We ran DFT-PBEsol on Y3Ru4Si12 (space group Cmce, No. 64) and found that its phonon energy at 50% accumulation of the 77 K electrical resistivity is 19 meV.
When Y4Bi2TeSe (space group P2/m, No. 10) is calculated with r2SCAN+rVV10, the reflectance at 450 nm is 36 %, the reflectance at 550 nm is 31 %, the reflectance at 633 nm is 30 % and the reflectance at 650 nm is 29 %.
When Ti3Ga2N2 (space group R-3m, No. 166) is calculated with DFT-r2SCAN, the V/N is 13 Å³/atom.
When the Bi2Se3/GaS vdW heterojunction is calculated with r2SCAN+rVV10 with HSE06 band edges, the electron barrier from GaS into Bi2Se3 is -1.87 eV.